With r2SCAN, we obtain for Na3Fe2Se4 (Pnma) a mh* along b of 2.4 m_e, a hole effective mass along a of 10 m_e and a c-axis hole effective mass of 22 m_e.
Calculations on Zr2PdN (Cmcm) with r2SCAN (remark: metallic, and in good metals electrons carry most of the heat) yield a ratio of bulk to shear moduli (K/G) of 2.95, a longitudinal sound velocity vL of 5.72 km/s, a transverse elastic wave velocity vt of 2.76 km/s, an average sound speed v_avg of 3.11 km/s, a Debye temperature TD of 371 K and a κ_min of 1.0 W/m·K.